Simulation summary

Task: estimate the r²SCAN+rVV10 result for SbTe₃Y₄ (space group Cmmm, no. 65).
Answer: colour CIELAB (L*) 50, colour CIELAB (a*) -2, colour CIELAB (b*) -12 and colour CIELAB (C*) 12